First-principles data

Crystal  Symmetry  Functional  Volume of the conventional unit cell [Å³]  Number of formula units Z
CaMg₂PdPt  Cmcm  r2SCAN+rVV10  407.3  4